Within DFT-r2SCAN, Ga5Pt2Sr [No. 71] is found to have a volume of the unit cell (Z = 2) of 302.7 Å³.
Within DFT-PBEsol, ScIn2GaN4 [Pmm2] is found to have a volume of the unit cell of 91.84 Å³ and a number of formula units Z of 1.
Within rev-vdW-DF2, 1T-HfS2 is found to have a volume of the unit cell (3 atoms) of 65.84 Å³.
InTi3 [No. 123] was studied in DFT-PBEsol, where its volume of the unit cell (Z = 1) equals 70.93 Å³.
CsSe4Ta2 [No. 187] was studied in DFT-r2SCAN, where its volume of the unit cell equals 387.7 Å³ and its number of atoms in the cell equals 14.
Within EAM (force field), Ag3Al5 [P4/mmm] is found to have a volume of the unit cell (8 atoms) of 133.7 Å³.
rock salt LuS [No. 225] was studied in DFT-r2SCAN, where its volume of the unit cell equals 154.1 Å³ and its number of atoms in the cell equals 8.
Within PET-MAD-S 1.6 (machine-learned potential), WRu [P4/mmm] is found to have a volume of the unit cell of 29.62 Å³, a number of formula units Z of 1 and a volume per atom of 14.81 Å³.
Within r2SCAN+rVV10, Ag24P7TcTe32 [No. 1] is found to have a volume of the unit cell (Z = 1) of 1850 Å³ and a volume per atom of 28.91 Å³.
AgCu2I4 [No. 111] was studied in PET-MAD-S 1.6 (machine-learned potential), where its volume of the unit cell equals 226.2 Å³, its number of atoms in the cell equals 7 and its volume per atom equals 32.32 Å³.
Zr3TaC4 [Cmmm] was studied in DFT-r2SCAN, where its volume of the unit cell equals 199.9 Å³ and its number of formula units Z equals 2.
Within PET-OMAD-S (machine-learned potential), C2N2Ti3W [No. 166] is found to have a volume of the unit cell (hexagonal axes) of 232.0 Å³ and a number of formula units Z of 3.
Na2SrTeI2 [Ibam] was studied in r2SCAN+rVV10, where its volume of the unit cell (48 atoms) equals 1663 Å³.
GeLi [No. 141] was studied in DFT-r2SCAN, where its volume of the unit cell (Z = 4) equals 126.8 Å³.
Within DFT-PBEsol, P2S4Sc8SeTe [No. 12] is found to have a volume of the unit cell of 599.1 Å³, a number of formula units Z of 2 and a volume per atom of 18.72 Å³.
Li2TeCl6 [P-31c] was studied in r2SCAN+D3(BJ), where its volume of the unit cell (Z = 2) equals 409.6 Å³.
Within DFT-r2SCAN, AlLu2O6Sc [No. 87] is found to have a volume of the unit cell of 219.2 Å³, a number of atoms in the cell of 20 and a volume per atom of 10.96 Å³.
Within DFT-r2SCAN, Al8B16Bi7CoO48 [No. 5] is found to have a volume of the unit cell of 2157 Å³ and a number of atoms in the cell of 160.
Within DFT-r2SCAN, PtTa5W4 [No. 123] is found to have a volume of the unit cell (10 atoms) of 168.1 Å³.
MnVO3 [Pna21] was studied in DFT-r2SCAN, where its volume of the unit cell equals 434.0 Å³ and its number of formula units Z equals 8.
chalcopyrite AlCuS2 [No. 122] was studied in DFT-PBE, where its volume of the unit cell equals 300.3 Å³ and its number of atoms in the cell equals 16.
Zr6GeTa2O18 [P21] was studied in DFT-r2SCAN, where its volume of the unit cell equals 692.3 Å³, its number of formula units Z equals 2 and its volume per atom equals 12.82 Å³.
Hg4Pd [No. 229] was studied in DFT-r2SCAN, where its volume of the unit cell (Z = 2) equals 248.0 Å³.
MgPb2Sn2Te5 [R3m] was studied in DFT-r2SCAN, where its volume of the unit cell (hexagonal axes, Z = 3) equals 966.3 Å³.
Within MS2, B2 MgY [No. 221] is found to have a volume of the unit cell (Z = 1) of 54.30 Å³.
S3SeTe2Zn6 [No. 156] was studied in PET-OMat-S (machine-learned potential), where its volume of the unit cell (Z = 1) equals 285.7 Å³.
N2OSi2 [No. 36] was studied in PET-MAD-S 1.6 (machine-learned potential), where its volume of the unit cell equals 238.1 Å³ and its number of formula units Z equals 4.
CInSc [No. 166] was studied in SevenNet-0 (machine-learned potential) (remark: doubtful: it relaxed to a cell whose proportions differ from the given one's by over 8%), where its volume of the unit cell (hexagonal axes, Z = 6) equals 313.7 Å³.
Within rev-vdW-DF2, NbSe4Te2V2 [No. 187] is found to have a volume of the unit cell (9 atoms) of 204.0 Å³ and a volume per atom of 22.67 Å³.
Within SCAN+rVV10, Cu2ZnSiS2Te2 [C2] is found to have a volume of the unit cell (16 atoms) of 342.6 Å³.
S [No. 139] was studied in r2SCAN+D3(BJ)-ATM, where its volume of the unit cell equals 88.80 Å³ and its number of atoms in the cell equals 4.
BaIrO6Rh [No. 163] was studied in MACE-MPA-0 (machine-learned potential), where its volume of the unit cell equals 283.9 Å³ and its number of atoms in the cell equals 18.